With r²SCAN+rVV10, we obtain for tellurium tetrafluoride (No. 19) a highest phonon frequency of 681 cm-1, a highest longitudinal phonon frequency at gamma of 681 cm-1, a mean phonon frequency of 275 cm-1, a Debye temperature of the mean phonon frequency of 528 K, a widest phonon gap of 106 cm-1 and a zero point energy of 51.2 meV/atom.
With HSE06 hybrid DFT, we obtain for RuMg2La3O9 (No. 14) a calculated least direct gap of 2.61 eV.
Calculations on ScPtCu2 (Pmmn) with r2SCAN meta-GGA yield a states at the Fermi level of 0.40 per eV per atom.
With r2SCAN meta-GGA, we obtain for the (110) facet of Zn2Ba (No. 74) (8.4 Å thick film) a density of states within about 0.2 eV of the Fermi level of 0.713 states/eV per atom.
In experiments on Cr3Si (Pm-3n), the formation enthalpy is -138.1 kJ/mol. Calculations on Cr3Si (Pm-3n) with BEEF-vdW yield a formation energy of -0.3 eV per atom.
With r2SCAN meta-GGA, we obtain for SnTiMg2O6 (No. 146) (remark: signs depend on the cell's orientation) a Pockels coefficient (r33) of 9.28 pm/V, a Pockels coefficient (r51) of 1.94 pm/V, a Pockels coefficient (r11) of -1.12 pm/V, a Pockels coefficient (r22) of -1.06 pm/V, a Pockels coefficient (r13) of 0.92 pm/V and a Pockels coefficient (r41) of -0.36 pm/V.
With r²SCAN+rVV10, we obtain for PuMnBa2S5 (No. 36) a net magnetic moment of 0.0 μB per atom.
Calculations on the (100) surface of LaPdBi (F-43m) with r²SCAN+rVV10 (remark: may be polar) yield a surface energy of 1.1 J/m².
Calculations on Cu2CdGeSe4 (Pmn21) with r2SCAN meta-GGA yield a distance to the next valence band of 0.01 eV.
With r²SCAN with spin–orbit coupling, we obtain for La6MgGe2S14 (P3) a valence split off energy of 0.14 eV, a valence spin splitting of 0.00 meV and a conduction spin splitting of 2 meV.
With r2SCAN meta-GGA, we obtain for chalcopyrite copper aluminum telluride a band edge's slope at 300 K (conduction edge at a fixed lattice) of -0.33 meV/K, a band edge's zero point shift (conduction edge at a fixed lattice) of -31 meV and a band edge's shift at 300 K (conduction edge at a fixed lattice) of -109 meV.
With r2SCAN meta-GGA, we obtain for 99Ru Mössbauer spectroscopy of Ru2MnTa (No. 123) an isomer shift against Ru metal (Ru) of -0.12 mm/s, a quadrupole coupling (Ru) of -0.38 mm/s, a field gradient Vzz (Ru) of -4.85 ×10²¹ V/m² and a field gradient's asymmetry (Ru) of 0.10.